Formula & Symmetry & Method & Calculated Eg (one spin channel) [eV] \\
\hline
F10OSr2V2 & Cmce, no. 64 & HSE06 hybrid DFT & 6.65 \\
Br3Ce3O6Ta & P63/m, no. 176 & HSE06 hybrid DFT & 4.40 \\
Ag3BrF3 & C2/m, no. 12 & HSE06 hybrid DFT & 2.64 \\
Eu2H5 & I41/amd, no. 141 & HSE06 hybrid DFT & 2.06 \\
C2O6Y & I-42d, no. 122 & HSE06 hybrid DFT & 7.66 \\
Ag6F12Pu & R-3, no. 148 & HSE06 hybrid DFT & 3.84 \\
LuCmN2 & R-3m, no. 166 & HSE06 hybrid DFT & 1.80 \\
RbLi4Zn3F12 & Im-3 & HSE06 hybrid DFT & 7.79 \\
Eu6IO12 & R-3, no. 148 & HSE06 hybrid DFT & 3.89 \\
Cs3Pu3S8Sb & R-3m, no. 166 & HSE06 hybrid DFT & 2.86 \\
Fr2Pu3S6 & C2/m, no. 12 & HSE06 hybrid DFT & 4.19 \\
K3Mn2Br8 & R-3m & HSE06 hybrid DFT & 5.36 \\
AgBr6InNa & P312, no. 149 & HSE06 hybrid DFT & 3.16 \\
Br12Cr3NaRb4 & Im-3m, no. 229 & HSE06 hybrid DFT & 4.87 \\
MnI3 (manganese triiodide) & C2/m, no. 12 & HSE06 hybrid DFT & 3.26 \\
Ag5Br8Cu & I-4, no. 82 & HSE06 hybrid DFT & 2.86 \\
CaCoFe7O24Sr7 & R3m, no. 160 & HSE06 hybrid DFT & 1.81 \\